First-principles data

HSE06 predicts that Ag5 Dy1 F8 (I-4) (remark: 4f levels left out) has a calculated band-gap energy of 2.56 eV. r2SCAN+rVV10 gives Br8 Li2 Pa1 Rb1 (C2/m) a m_e* (DOS) of 29 m_0, a N_C (300 K) of 3.9e+21 cm⁻³, an energy separation between the two lowest conduction bands of 0.23 eV, a hole effective mass m_h* of 3.1 m_0, an in-plane hole effective mass m*_h,∥ of 4.2 m_0 and a hole density-of-states effective mass of 4.0 m_0.